First-principles data

Compound; Space group; Functional; Result
calcium oxide (CaO); P63/mmc, No. 194; HSE06 hybrid DFT; cell volume V (4 atoms) 65.59 Å³
rutile germanium dioxide; P42/mnm, No. 136; DFT (PBEsol); "unit cell volume 58.05 Å³; number of formula units Z 2"
Bi2 O6 Pt1 Sn1; R-3, No. 148; DFT (PBEsol); "unit cell volume (hexagonal axes, Z = 3) 428.6 Å³; volume per atom 14.29 Å³"
Zr3MnPd4; P4/mmm; MACE-MPA-0 (machine-learned potential); "cell volume 140.9 Å³; number of formula units Z 1"
Al2 Bi1 La1 O6; I-42m, No. 121; DFT (PBE); unit cell volume (Z = 2) 221.6 Å³
Ga2 Ni7 O10; P21/m, No. 11; r²SCAN+U; "volume of the conventional unit cell (Z = 4) 723.5 Å³; volume per atom 9.520 Å³"
GaAlPAs; R3m; GFN1-xTB (tight binding); "unit cell volume (hexagonal axes) 266.3 Å³; number of formula units Z 3; volume per atom 22.19 Å³"
zincblende mercury selenide; F-43m, No. 216; DFT (PBEsol); "unit cell volume 232.2 Å³; number of atoms in the cell 8; volume per atom 29.02 Å³"